Calculated properties

r2SCAN+rVV10 predicts that rhombohedral As8Se3 (space group R-3m, rhombohedral) has a volume of 22.7 Å³ per atom. r2SCAN predicts that LaTiNi2Ge2 (space group P-3m1) (+1% biaxial strain in the (0001) plane) has a volume of 17.5 Å³ per atom.